{"compound": "Sn₂Os₄TaLu", "space_group": "P4/mmm", "method": "r2SCAN meta-GGA", "net moment [μB per atom]": 0.00}